Task: estimate the MS-PBEl result for trigonal Co₃Ni₂Pt in P3m1 (remark: another spin order may be lower).
Answer: magnetic moment 7.08 μB per formula unit

Task: estimate the DFT-r2SCAN result for orthorhombic GePt₂Si in Pmn2₁.
Answer: total spin moment 0.00 μB/formula unit

Q: What does DFT-r2SCAN give for ScHfTiN3 in Imm2?
A: The magnetic moment is 0.00 μB/formula unit.

Q: What does SCAN give for trigonal Cr₂N in P3̄1m (remark: in its own antiferromagnetic order)?
A: The net magnetic moment is 0.00 μB/formula unit.

Q: What does DFT-r2SCAN give for tetragonal Cs₃NbO₈ in I4̄2m?
A: The total spin moment is 0.00 μB per formula unit.

Task: estimate the DFT-HSE06 result for orthorhombic Cu₂Fe₃Pt₃ in Cmmm (remark: another spin order may be lower).
Answer: net magnetic moment 11.08 μB/formula unit

Task: estimate the DFT-r2SCAN result for cubic BaInNbO₆Sr in F4̄3m.
Answer: net moment 0.00 μB/formula unit

Q: What does DFT-PBE give for rhombohedral Mn₂SeTe in R3̄m?
A: The net magnetic moment is 0.00 μB/formula unit.

Q: What does DFT-r2SCAN give for cubic Cr₂NiTe₄ in Fd3̄m?
A: The net magnetic moment is 4.98 μB/formula unit.

Task: estimate the mBEEF result for tetragonal Bi₂HoIO₄ in P4/mmm (remark: other calculations of this phase find no net moment).
Answer: magnetic moment per formula unit 4.0 μB

Task: estimate the rev-vdW-DF2 result for orthorhombic Cu₃O₅Sr₂ in Immm.
Answer: magnetic moment per formula unit 0.00 μB

Q: What does DFT-r2SCAN give for Ni8Zn3GeSi12 in F-43m?
A: The magnetic moment is 0.00 μB/formula unit.

Task: estimate the DFT-r2SCAN result for monoclinic B₃Cr₂La₂ in Cm.
Answer: total magnetic moment 0.00 μB per formula unit

Task: estimate the r2SCAN+U+rVV10 result for trigonal Cl₆Cs₂MgV in P3̄m1.
Answer: magnetic moment 0.00 μB per formula unit

Q: What does vdW-DF-cx give for cubic FeNi in Pm3̄m?
A: The magnetic moment is 3.49 μB per formula unit.

Q: What does DFT-PBEsol give for Cu3O4 in Fd-3m (remark: other calculations of this phase find no net moment)?
A: The total magnetic moment is 2.07 μB per formula unit.

Task: estimate the r2SCAN+rVV10 result for RbBiMo2O8 in C2/c.
Answer: net moment per formula unit 0.00 μB

Task: estimate the DFT-r2SCAN result for Eu2ZnGe2OS6 in P-421m.
Answer: magnetic moment per formula unit 14.00 μB

Task: estimate the DFT-r2SCAN result for orthorhombic CN₃Ta₄ in Fmm2.
Answer: net magnetic moment 0.00 μB per formula unit

Task: estimate the vdW-DF-cx result for trigonal ClNdRu in P3̄m1 (remark: 4f moments left out).
Answer: net magnetic moment 0.00 μB/formula unit

Q: What does DFT (LDA) give for tetragonal Cu₂InRh₃ in P4/mmm (remark: another spin order may be lower)?
A: The total spin moment is 1.09 μB per formula unit.

Q: What does DFT-r2SCAN give for monoclinic Co₇Fe₃ in C2/m?
A: The magnetic moment is 21.99 μB per formula unit.

Q: What does PW91 give for orthorhombic BaO₆Ru₂Sr in Imm2 (remark: another spin order may be lower)?
A: The total spin moment is 3.44 μB per formula unit.

Task: estimate the DFT-r2SCAN result for monoclinic Ga₂O₄Ti in P2/m.
Answer: magnetic moment 0.00 μB/formula unit